Within r²SCAN, cubic PdRh5Se8 [F-43m] is found to have an energy above hull of 27 meV/atom, a cohesive energy of 4.14 eV/atom, a states at Fermi level of 0.63 per eV per atom, an unenhanced Sommerfeld coefficient of 20.7 mJ/(mol K²) and a density of 7.49 g/cm³.
Within r²SCAN+rVV10, Ag6RhCl12 [R-3] is found to have an energy above hull of 15 meV/atom, a cohesive energy of 2.82 eV/atom, a states at Fermi level of 0.45 per eV per atom, an unenhanced Sommerfeld coefficient of 20.3 mJ/(mol K²) and a density of 4.61 g/cm³.